PBEsol predicts that MgHfPd2 intermetallic (P4/mmm) has a lowest Γ-point phonon frequency excluding acoustic modes (imaginary reported as negative) of 100.9 1/cm.